Calculated properties

1. stannous iodide (space group P4₂/mnm, tetragonal): r2SCAN cell volume V (6 atoms) 266.5 Å³
2. Ba4 F14 Zn3 (space group P6̄2m, hexagonal): SevenNet-0+D3(BJ) (machine-learned potential) unit cell volume 333.4 Å³, number of atoms in the cell 21
3. Cu2 Nb1 O11 Ta3 (space group C2/c, monoclinic): r2SCAN unit cell volume 837.8 Å³, number of formula units Z 4, volume per atom 12.32 Å³
4. Ca1 Ge1 Mn1 (space group P4/nmm, tetragonal): r2SCAN conventional cell volume (Z = 2) 128.2 Å³
5. Ag1 As1 Ba1 (space group P6₃/mmc, hexagonal): PBEsol conventional cell volume 160.2 Å³, number of atoms in the cell 6
6. Ca1 P1 S3 (space group R3̄, rhombohedral): r²SCAN+D3(BJ) unit cell volume (hexagonal axes) 703.7 Å³, number of atoms in the cell 30
7. Lu2CdSe4 (space group Fd-3m): r²SCAN+rVV10 cell volume V 1521 Å³, number of atoms in the cell 56
8. ZnB4O7 (space group Cmcm): PBEsol cell volume 363.2 Å³, number of formula units Z 4, volume per atom 7.567 Å³
9. CdSb4S4 (space group P-3m1): r²SCAN+D4 unit cell volume (Z = 1) 233.2 Å³, volume per atom 25.91 Å³
10. Mo3 Se8 Sn1 (space group Pmm2, orthorhombic): rev-vdW-DF2 unit cell volume 263.7 Å³, number of atoms in the cell 12
11. Ba2 Ge1 O6 Ta1 (space group P4/mmm, tetragonal): MS-PBEl volume of the conventional unit cell (Z = 1) 139.6 Å³, volume per atom 13.96 Å³
12. Hf1 P1 Rh1 (space group F4̄3m, cubic): LDA cell volume V (12 atoms) 201.3 Å³